SrCdIn4 in Cmcm / r²SCAN / volume 27 Å³/atom
Sr3Ni4Al2 in No. 12 / r²SCAN / field gradient Vzz (Al) 3.49 ×10²¹ V/m² / field gradient's asymmetry (Al) 0.35 / quadrupole coupling size (Al) 12.4 MHz / highest NQR line (Al) 3.62 MHz
KCrF3 in No. 12 / HSE06 / calculated band gap 3.7 eV
Fe2RuSi in No. 216 / r²SCAN / absorption of a small sphere in water (400 to 700 nm) 12 μm²/μm³ / absorption of a small sphere in water (700 to 1350 nm) 4.3 μm²/μm³
CsTl2NpBr8 in No. 10 / r²SCAN+U / field gradient Vzz (Cs) 4.94 ×10²¹ V/m² / field gradient's asymmetry (Cs) 0.30 / quadrupole coupling size (Cs) 0.410 MHz / highest NQR line (Cs) 0.087 MHz / field gradient Vzz (Tl) 14.3 ×10²¹ V/m² / field gradient's asymmetry (Tl) 0.68
CsHgTaCl6 in P312 / r²SCAN+rVV10 / formation energy -1.6 eV/atom
Ti4CON2 in P2/m / r²SCAN / colour CIELAB (L*) 78 / colour CIELAB (a*) 4 / colour CIELAB (b*) 24 / colour CIELAB (C*) 24
SrBi2O4 in R-3m / r²SCAN+rVV10 / mean electron effective mass 1.60 m_e
Sc3S2 in R-3m / r²SCAN / volume 20 Å³/atom
Tl2O in No. 166 / MS2 / formation energy -0.5 eV/atom; vs lab value: formation enthalpy = -178.7 kJ/mol (298 K)
MnSO4 in No. 15 / HSE06+BSE (remark: not the ground state) / binding energy of the lowest direct exciton 1.288 eV / reflectance at 589 nm 6.120 % / refractive index at 589 nm 1.657
ordered Ta0.5Nb0.5Pt7 in No. 123 / r²SCAN / electrons per atom (filled shells, Ta 5d) 3.7 / band centre from the Fermi level (filled shells, Ta 5d) -4.07 eV / electrons per atom (filled shells, Nb 4d) 4.0 / band centre from the Fermi level (filled shells, Nb 4d) -3.92 eV / electrons per atom (filled shells, Pt 5d) 8.9 / band centre from the Fermi level (filled shells, Pt 5d) -3.54 eV